DFT results

[HSE06] chalcopyrite InAgS2: theoretical direct band gap = 1.52 eV, crystal density = 4.80 g/cc, E_hull (compound itself excluded from the hull) = -63 meV atom⁻¹ [experiment: band gap = 1.88 eV (chalcopyrite, 300 K, direct), density = 5 g/cm³ (chalcopyrite, X-ray)]